{"formula": "HfV2C2", "sg": "Immm", "xc": "hybrid DFT (HSE06)", "volume of the conventional unit cell [Å³]": 118.6, "number of atoms in the cell": 10}
{"formula": "Zn3Sc2O6", "sg": "R3m", "xc": "PET-OMat-S (machine-learned potential)", "volume of the conventional unit cell (hexagonal axes) [Å³]": 415.8, "number of formula units Z": 3}
{"formula": "Cd3HgZn2Te6", "sg": "P3m1", "xc": "DFT-PBEsol", "volume of the conventional unit cell [Å³]": 384.7, "number of formula units Z": 1, "volume per atom [Å³]": 32.06}
{"formula": "GeSiC2", "sg": "P3m1, trigonal", "xc": "DFT-PBE", "volume of the conventional unit cell [Å³]": 90.66, "number of formula units Z": 2}